We ran DFT-PBE on Co2FeIn (P4/mmm) and found that its unit cell volume (4 atoms) is 53.68 Å³ and its volume per atom is 13.42 Å³. When TaVSi<sub>2</sub>P<sub>2</sub> (P4mm, #99) is calculated with SevenNet-0 (machine-learned potential), the unit cell volume (Z = 1) is 85.48 Å³. When LMP (P-42c, #112) is calculated with DFT-PBEsol, the unit cell volume (14 atoms) is 174.7 Å³. We ran r2SCAN+rVV10 on ZnGa<sub>2</sub>O<sub>2</sub> (P2<sub>1</sub>/c, #14) and found that its unit cell volume (Z = 16) is 1125 Å³. When MgB<sub>2</sub>S<sub>4</sub> (I4/m, #87) is calculated with SevenNet-l3i5 (machine-learned potential), the unit cell volume is 242.4 Å³, the number of formula units Z is 2 and the volume per atom is 17.31 Å³. When SrFeN2 (P-1) is calculated with DFT-r2SCAN, the unit cell volume (16 atoms) is 229.8 Å³. When InAlO<sub>3</sub> (Pm-3m, #221) is calculated with DFT-PBEsol, the unit cell volume (Z = 1) is 49.77 Å³. When YUBi<sub>2</sub> (P4/mmm, #123) is calculated with DFT (LDA), the unit cell volume is 117.9 Å³, the number of formula units Z is 1 and the volume per atom is 29.46 Å³. When Sc<sub>2</sub>GeSe<sub>4</sub> (Fd-3m, #227) is calculated with HSEsol, the unit cell volume (56 atoms) is 1408 Å³. When Ni3Sn-type Ti<sub>3</sub>In is calculated with MS1, the unit cell volume is 144.0 Å³ and the number of formula units Z is 2. We ran DFT-PBEsol on LiRhTl<sub>2</sub> (Fm-3m, #225) and found that its unit cell volume is 287.7 Å³ and its number of atoms in the cell is 16. We ran DFT-r2SCAN on Ni<sub>4</sub>PdPt (Amm2, #38) and found that its unit cell volume (Z = 2) is 146.6 Å³.